Computed values

| crystal | symmetry | case | theory | remark | result | experiment |
|---|---|---|---|---|---|---|
| Na2Cu2SeS | Pmmn | - | r2SCAN+rVV10 | - | bulk elastic modulus 50 GPa | - |
| NiCo3O8 | R-3m, No. 166 | 300 K | r2SCAN+U+rVV10 | - | median group velocity of heat-carrying phonons along the direction of lowest thermal conductivity 1.5 km/s; median τ_ph (heat carriers, lowest-κ direction) 37 ps | - |
| K2Os3O5Cl7 | C2/c, No. 15 | - | r2SCAN meta-GGA | - | mean net atomic charge of K from Bader analysis 0.88 e; mean net atomic charge of Os from Bader analysis 2.13 e; mean net atomic charge of O from Bader analysis -0.88 e; mean net atomic charge of Cl from Bader analysis -0.54 e | - |
| PbZn3S2Se2 | Cmm2, No. 35 | - | r2SCAN meta-GGA | - | volume 23.8 Å³/atom | - |
| LaIrAs2 | R-3m, No. 166 | - | PET-MAD-S 1.6 (machine-learned potential) | - | frequency of the lowest Γ-point optical mode (negative values denote imaginary frequencies) 82.64 cm⁻¹ | - |
| Ba5Al2S8 | Cmce, No. 64 | - | r2SCAN + spin-orbit coupling | - | spin splitting ΔE_VB 0.00 meV; α (VB spin splitting) 0.00 eV Å; SOC-induced conduction-band spin splitting 0.00 meV; spin-splitting strength α in the conduction band 0.00 eV Å | - |
| BaPb2O3 | C2/c, No. 15 | - | r2SCAN meta-GGA | - | effective mass of electrons 0.76 mₑ | - |
| FrCuPuS3 | Cmcm, No. 63 | - | r2SCAN+rVV10 | - | volume 26.5 Å³/atom | - |
| FeTa2F12 | P-1, No. 2 | - | r2SCAN+U+rVV10 | - | energy above hull (E_hull) 0.0 meV/atom; ρ 5.36 g/cm^3; DFT+SOC formation energy -3.306 eV/atom | - |
| nitronium nitrate (nitrogen(V) oxide) | - | - | HSE06 hybrid DFT | - | calculated minimum direct band gap 3.32 eV; calculated E_gap with SO coupling 3.17 eV | - |
| Li2ScIO6 | R3, No. 146 | oxygen interstitial | HSE06 hybrid DFT | further charges may be stable | (2+/0) CTL above the VBM 1.43 eV; (2+/0) CTL below the CBM 3.24 eV; (0/2-) CTL above the VBM 3.64 eV; (0/2-) CTL below the CBM 1.02 eV | - |
| ordered Hf2.75Ti0.25N4 | Pm, No. 6 | - | GGA-PBEsol | - | effective mass of electrons 0.55 mₑ | - |
| PtGeSe3 | C2/m, No. 12 | - | r2SCAN+rVV10 shifted to the HSE06 gap | - | calculated E_onset − E_g 0.65 eV; absorption threshold for vertical transitions at α = 10 μm⁻¹ 2.55 eV; direct contribution to the absorption coefficient at 589 nm 1.9 per μm; limiting efficiency of a 0.5-micrometre-thick solar cell based on the direct absorption spectrum 18.5 % | - |
| ScAu4 | I4/m, No. 87 | - | r2SCAN meta-GGA | - | ε_2 at 0.5 eV excluding the intraband (Drude) term 11; ε_2 at 0.75 eV excluding the intraband (Drude) term 9.1; ε_2 at 1 eV excluding the intraband (Drude) term 11; ε_2 at 1.25 eV excluding the intraband (Drude) term 23; ε_2 at 1.5 eV excluding the intraband (Drude) term 36; ε_2 at 2 eV excluding the intraband (Drude) term 26 | - |
| Zn2InAsTe2 | Imm2, No. 44 | - | G0W0 with spin-orbit coupling | - | calculated VBM–CBM gap 1.49 eV | - |
| tungsten sulfide selenide (WSeS) | P63mc, No. 186 | carriers: holes | PBEsol, with HSE06's band energies | - | acoustic-phonon contribution to the hole resistivity, to the nearest 5% 60 %; hole density-of-states effective mass (HSE06 bands) 0.61 mₑ | - |
| BaNdCo2O5 | P4/mmm, No. 123 | - | r2SCAN+U | - | unscreened free-carrier plasma energy ħω_p 2.50 eV; lowest bare plasma energy over all polarisations 0.11 eV; lowest plasmon energy 1.40 eV; optical transparency window width ΔE above the plasmon 0.00 eV; α_s (opaque sample) 76 %; daylight transmittance of a 10 nm film 85 % | - |
| Sc4SiTe2Se | P2/m, No. 10 | - | r2SCAN meta-GGA | - | mean imaginary part of the interband dielectric function from 800 to 2500 nm 7.9 | - |
| Lu5Ru2O12 | C2/m | - | r2SCAN meta-GGA | - | Lu root mean square displacement (1D RMSD) at 0 K 0.029 Å; Ru root mean square displacement (1D RMSD) at 0 K 0.029 Å; O root mean square displacement (1D RMSD) at 0 K 0.054 Å | - |
| P2TeS6 | R3, No. 146 | sulfur vacancy, 9b (0 0.68 0.14), allowed μ_i giving the lowest defect E_form | r2SCAN+rVV10 with HSE06 band edges | From another starting structure this defect rearranged the whole cell, so a lower form exists, its energies are upper limits, and its levels may be wrong | energy of formation for net charge +2 with the electron chemical potential at the VBM 0.35 eV; energy of formation for net charge +1 with the electron chemical potential at the VBM 0.91 eV; energy of formation for net charge 0 with the electron chemical potential at the VBM 0.85 eV; energy of formation for net charge -1 with the electron chemical potential at the VBM 1.80 eV; energy of formation for net charge -2 with the electron chemical potential at the VBM 2.78 eV | - |
| MnCo2Ga4 | R-3m, No. 166 | double counting: fixed, bands: pbesol, kelvin: 600 | PBEsol+DMFT at 600 K with a fixed double counting, paramagnetic | - | paramagnetic DMFT band gap 0.0 eV; largest long-lived local moment of the paramagnet along a single axis from dynamical mean-field theory 2.87 μ_B; maximum root-mean-square z component of the instantaneous local moment in DMFT 3.15 μ_B | - |
| PuTcB2 | Pnma, No. 62 | - | r2SCAN meta-GGA | - | magnitude of the B quadrupole coupling constant 0.270 MHz; frequency of the uppermost B NQR line 0.146 MHz | - |
| ScTiCu | P4/nmm | - | r2SCAN meta-GGA | - | bulk elastic modulus 97 GPa | - |
| cubic cesium hexabromostannate(IV) | - | - | vdW-DF-cx | - | unit-cell parameter a 10.795 Å | a = 10.77 Å (K2PtCl6 type) |